First-principles data

r2SCAN meta-GGA predicts that EuNaO7P2 (space group P21/c, #14) has a density-of-states mass of conduction electrons of 9.5 m0, a Nc at room temperature of 7.3e+20 cm⁻³, an energy offset of the next same-spin conduction band of 0.00 eV, a valence-band hole effective mass of 5.5 m0, a valence-band density-of-states effective mass of 9.6 m0 and an effective density of states in the valence band at room temperature of 7.5e+20 cm⁻³. r2SCAN+rVV10 with HSE06 band edges predicts that BeTe(110) deposited on Ga2AsP(100) [zincblende (110)] has a valence band offset ΔEv (positive if lower in Ga2AsP) of -0.0641 eV and a conduction band offset ΔEc (positive if lower in Ga2AsP) of 0.560 eV. r2SCAN+rVV10 gives AsBi3La6Te2 (space group C2/m, #12) a DOS at EF of 0.38 per eV per atom. r2SCAN meta-GGA gives SiW (space group P4/nmm, #129) a mean atomic volume of 14.0 Å³ per atom. r2SCAN+rVV10 gives a film of PtCoO2(11-20) on Ca2Ge(100) (remark: this method failed a lab check: work of separation) an ideal work of separation (W_sep) of 2.61 J m⁻². r2SCAN meta-GGA gives CGe2Si (space group Pmm2, #25) a mean atomic volume of 15.9 Å³ per atom. r2SCAN meta-GGA predicts that AgGa2 (space group P4/mmm, #123) has a reflectance at 450 nm of 73 %, a reflectance at 550 nm of 69 %, a reflectance at 633 nm of 67 % and a reflectance at 650 nm of 67 %. HSE06 hybrid DFT predicts that C9H14N4O (space group P-1) has a computed energy gap of 5.04 eV. r2SCAN+rVV10 predicts that Ba3La2P6U (space group C2/m, #12) has an energy separation between the two highest valence bands of 0.08 eV. r2SCAN meta-GGA gives Hf5N6Nb (space group C2/m, #12) a net magnetization of 0.00 μB/atom. r2SCAN meta-GGA predicts that Nb2MoB6 (space group P6/mmm) has a color coordinate L* of 87, an a* (CIELAB colour) of -2, a CIELAB b* of 1 and a C*ab of 3. r2SCAN meta-GGA gives AgCo4MnSe8 (space group F-43m) an E_f of -0.41 eV atom⁻¹. r2SCAN+U predicts that Gd2Mo2O7 (space group I41/a, #88) has an average spin moment per Gd atom including induced moments of 7 μ_B and an average spin moment per Mo atom including induced moments of 2 μ_B. HSE06+SOC predicts that Hf2N4SrZn (space group Cmcm, #63) has a Seebeck coefficient Sa of the undoped material at 900 K of -579 uV/K and an intrinsic Seebeck coefficient along the b axis at 900 K of -634 uV/K. HSE06+D3(BJ) predicts that C4H10O (space group P1, #1) (remark: doubtful: the cell isn't fully relaxed) has a computed energy gap of 7.52 eV. r2SCAN with HSE06 band edges gives substitutional Si on the Ga site (Si_{Ga}) in gallium vanadate (space group Cmcm, #63) (remark: further charges may be stable) a (0/1+) defect level above the top of the valence band of 3.84 eV and a donor ionization energy (0/1+) of 0.92 eV.